AgMg2InSe4 [Cm] was studied in the study of doping limits (r2SCAN, against HSE06's band edges), where its n-type doping limit below the CBM equals -0.142 eV and its lowest Fermi level attainable by p-type doping, referenced to the VBM equals 0.33 eV.

Within the study of doping limits (r2SCAN, against HSE06's band edges), monoclinic KNd₂NbO₆ [#12] is found to have an n-type doping limit below the CBM of 0.36 eV and a lowest Fermi level attainable by p-type doping, referenced to the VBM of 1.36 eV.

Within the study of doping limits (r2SCAN, against HSE06's band edges), tetragonal MgGeAs₂ [#122] is found to have an n-type doping limit below the CBM of 0.10 eV and a lowest Fermi level attainable by p-type doping, referenced to the VBM of 0.15 eV.

Sc2TeS2 [Immm] was studied in the study of doping limits (r2SCAN+rVV10, against HSE06's band edges), where its n-type doping limit below the CBM equals -0.24 eV and its lowest Fermi level attainable by p-type doping, referenced to the VBM equals 0.39 eV.

Within the study of doping limits (r2SCAN+rVV10, against HSE06's band edges), orthorhombic Cu₃SbS₃ [#19] is found to have an n-type doping limit below the CBM of 1.01 eV.

Within the study of doping limits (r2SCAN, against HSE06's band edges), B3 BeSe is found to have an n-type doping limit below the CBM of 0.39 eV, a lowest Fermi level attainable by p-type doping, referenced to the VBM of -0.69 eV and a max(n-type doping limit below CBM, p-type doping limit above VBM) of 0.39 eV.